Calculated properties

* hexagonal Sc3AuAl3Ge2 (space group No. 189): DFT-r2SCAN volume of the unit cell 160.8 Å³, number of atoms in the cell 9
* orthorhombic K2NaAlAs2 (space group No. 72): r2SCAN+rVV10 volume of the unit cell 638.6 Å³, number of formula units Z 4
* tetragonal HfTiSiGeO8 (space group No. 119): DFT-PBE volume of the unit cell 261.7 Å³, number of formula units Z 2
* trigonal Cd4Zn4S7Se (space group No. 156): DFT-PBEsol volume of the unit cell (16 atoms) 355.6 Å³
* Ag2Co2NpS6 (space group C2/m): DFT-r2SCAN volume of the unit cell 399.3 Å³, number of formula units Z 2
* monoclinic Ga2Al2N3P (space group No. 8): DFT-HSE06 volume of the unit cell (16 atoms) 208.3 Å³, volume per atom 13.02 Å³
* triclinic InGaB2As4 (space group No. 1): DFT-r2SCAN volume of the unit cell 460.0 Å³, number of formula units Z 3
* Sc4CoPd (space group C2/c): DFT-r2SCAN volume of the unit cell 480.0 Å³, number of atoms in the cell 24
* monoclinic YMg16In7P8N32 (space group No. 8): r2SCANh volume of the unit cell 1522 Å³, number of atoms in the cell 128
* triclinic Sr2CoSbO6 (space group No. 2): r2SCAN+rVV10 volume of the unit cell 122.6 Å³, number of atoms in the cell 10
* tetragonal W2CoRu5 (space group No. 139): HISS volume of the unit cell 213.0 Å³, number of formula units Z 2
* triclinic C6H8CaN2O8S2 (space group No. 2): r2SCAN+rVV10 volume of the unit cell 569.2 Å³, number of atoms in the cell 54, volume per atom 10.54 Å³
* 1T-platinum disulfide: r2SCAN+D3(BJ) volume of the unit cell (3 atoms) 55.58 Å³
* monoclinic CuMnO2 (space group No. 12): DFT-r2SCAN volume of the unit cell 91.60 Å³, number of formula units Z 2
* cubic PtPb2 (space group No. 225): DFT-HSE06 volume of the unit cell (Z = 4) 305.6 Å³, volume per atom 25.47 Å³
* trigonal HfTaCN (space group No. 156): MACE-MPA-0 (machine-learned potential) volume of the unit cell 47.37 Å³, number of formula units Z 1